Simulation summary

| compound | symmetry | case | method | result |
|---|---|---|---|---|
| ScMgSbTe | P4/mmm, tetragonal | hydrogen interstitial | DFT-r2SCAN | binding energy of one added H atom -1.05 eV; volume that one added H atom takes up 2.2 Å³ |
| Zr14N19 | Cmcm | interstitial H | DFT-r2SCAN | binding energy of one added H atom 1.19 eV; volume that one added H atom takes up 2.0 Å³; change of the cell's net moment with one H atom added 0.00 μB |